Simulation summary

Task: estimate the r2SCAN+rVV10 result for orthorhombic CuGeO3 [Pmma] (at 600 K).
Answer: median velocity of phonons carrying heat along the best-conducting direction 3.1 km/s and median lifetime of heat-carrying phonons along the direction of highest thermal conductivity 1.9 ps

Task: estimate the r2SCAN+rVV10 result for Rb<sub>2</sub>TeSe<sub>4</sub> [C2/m] (calculated at 300 K).
Answer: median speed of the phonons responsible for heat conduction along the hardest heat-flow direction 0.86 km/s and median phonon scattering time for heat-carrying modes in the direction of poorest heat conduction 6.1 ps

Q: What does r²SCAN give for K<sub>2</sub>Y<sub>4</sub>Cu<sub>4</sub>Se<sub>9</sub> [C2/m] (calculated at 300 K)?
A: The median speed of the phonons responsible for heat conduction along the hardest heat-flow direction is 1.4 km/s and the median phonon scattering time for heat-carrying modes in the direction of poorest heat conduction is 16 ps.

Task: estimate the r2SCAN+rVV10 result for Mn<sub>2</sub>PS<sub>6</sub> [P-31m] (calculated at 300 K).
Answer: median speed of the phonons responsible for heat conduction along the hardest heat-flow direction 1.7 km/s and median phonon scattering time for heat-carrying modes in the direction of poorest heat conduction 41 ps